Computed values

We ran PBE on LiInC12 (space group P6/mmm) (remark: doubtful: it relaxed to a cell whose proportions differ from the given one's by over 8%) and found that its unit cell volume (Z = 1) is 173.3 Å³.
We ran PBE on Sr2HfTiO6 (space group Pmm2, orthorhombic) and found that its unit cell volume is 133.8 Å³ and its number of atoms in the cell is 10.
When hexagonal Ce3Al is calculated with PBE+D3, the unit cell volume (Z = 2) is 192.3 Å³.
We ran PET-OMat-S (machine-learned potential) on Ir4Zn5 (space group I4/mmm, tetragonal) and found that its unit cell volume (Z = 2) is 255.0 Å³.
We ran r2SCAN on HfMnCo4 (space group F-43m, cubic) and found that its unit cell volume (24 atoms) is 307.9 Å³ and its volume per atom is 12.83 Å³.
When NaInS2 (space group R-3m, rhombohedral) is calculated with PBEsol, the unit cell volume (hexagonal axes) is 248.9 Å³ and the number of atoms in the cell is 12.
We ran PET-OMat-S (machine-learned potential) on boron arsenide (space group P63/mmc, hexagonal) and found that its unit cell volume (Z = 2) is 50.69 Å³.
When NbRu3Al2 (space group P-3m1) is calculated with optB88-vdW, the unit cell volume (Z = 1) is 87.49 Å³ and the volume per atom is 14.58 Å³.
We ran GFN1-xTB (tight binding) on GeSi3C3Sn (space group P3m1, trigonal) and found that its unit cell volume (Z = 1) is 112.6 Å³.
When TaIrSi (space group Pnma, orthorhombic) is calculated with r²SCAN+SOC, the unit cell volume is 175.7 Å³ and the number of atoms in the cell is 12.
When GdRhAg12 (space group Fm-3c, cubic) is calculated with PBE+U, the unit cell volume is 2204 Å³ and the number of formula units Z is 8.
We ran r2SCAN on BaPdIrO6 (space group P312, trigonal) and found that its unit cell volume is 136.4 Å³ and its number of formula units Z is 1.
We ran r2SCAN on TiNbPt14 (space group P4/mmm, tetragonal) and found that its unit cell volume (Z = 1) is 245.3 Å³.
We ran r2SCAN on Sr3AgF7 (space group Cmcm) and found that its unit cell volume (Z = 4) is 735.7 Å³.
We ran HSE06 on K4CdP2 (space group R-3m) and found that its unit cell volume (hexagonal axes) is 766.1 Å³ and its number of formula units Z is 3.
When CsSrAsO3 (space group P3, trigonal) is calculated with r2SCAN, the unit cell volume is 252.0 Å³, the number of atoms in the cell is 12 and the volume per atom is 21.00 Å³.